Computed values

- PdSn4 with 3 of 16 Sn atoms replaced by Bi: DFT-r2SCAN volume change on forming from the elements -5.66 %, heat of formation -0.211 eV/atom, energy above competing phases 0.040 eV/atom